Calculated properties

[r²SCAN] rhombohedral trimagnesium dinitride (space group R-3c, #167), (0001) facet, terminated by N over 3 Mg: out-of-plane displacement of outer nitrogen atoms (positive away from the slab centre) = -0.40 Å